Simulation summary

Crystal  Symmetry  Case  Method  Remark  Result
α-gallium mononitride  -  Mg-In pair (Mg_{Ga}–In_{Ga})  DFT-HSE06  a level of In_Ga–Mg_Ga(0) may be missing  binding energy (Fermi energy at the valence band edge, positive means attraction) -0.03 eV; binding energy (neutral defects, positive means attraction) -0.03 eV
monoclinic zirconium oxide  -  Si-Mg pair (Si_{Zr}–Mg_{Zr})  DFT-HSE06  some electrons of Mg_Zr–Si_Zr(-3) may be the host's own  binding energy (Mg_{Zr}′′ + Si_{Zr}′ ⇌ (Mg_{Zr}-Si_{Zr})′′′, positive means attraction) 0.26 eV
4H-carborundum  No. 186  Ga-As pair (Ga_{Si}–As_{Si})  DFT-HSE06  -  binding energy (Fermi energy at the valence band edge, positive means attraction) 0.23 eV; binding energy (Fermi energy at mid-gap, positive means attraction) 0.46 eV; binding energy (Fermi energy at the conduction band edge, positive means attraction) 0.46 eV; binding energy (neutral defects, positive means attraction) 3.37 eV
monoclinic hafnium dioxide  -  S-Ca pair (S_{O}–Ca_{Hf})  DFT-HSE06  the host may rearrange around Ca_Hf(0)  binding energy (neutral defects, positive means attraction) 3.37 eV
cubic indium sesquioxide  -  Mo-C pair (Mo_{In}–C_{O})  PBE0  a level of C_O–Mo_In may be missing  binding energy (C_{O}^{••} + Mo_{In}^{•} ⇌ (C_{O}-Mo_{In})^{•••}, positive means attraction) 0.61 eV
α-quartz SiO2  P3221  P on Si's site next to a vacancy of O  DFT-HSE06  -  binding energy (P_{Si}^{•} + V_{O}^{×} ⇌ (P_{Si}-V_{O})^{•}, positive means attraction) 0.53 eV; binding energy (P_{Si}^{×} + V_{O}^{×} ⇌ (P_{Si}-V_{O})^{×}, positive means attraction) 1.41 eV
cubic gallium(III) antimonide  -  H-vacancy pair (H_{i}–V_{Sb})  DFT-r2SCAN  v_Sb–H_i can rearrange into a lower defect; v_Sb can rearrange into a lower defect  binding energy (V_{Sb}^{•} + H_{i}^{•} ⇌ (V_{Sb}-H_{i})^{••}, positive means attraction) 1.37 eV